When orthorhombic HgSnBi2 (space group Pmmn, No. 59) is calculated with r2SCAN+rVV10, the ΔHf is 0.10 eV per atom. When orthorhombic Rb3InBi2 (space group Ibam, No. 72) is calculated with r²SCAN, the ΔHf is -0.50 eV per atom.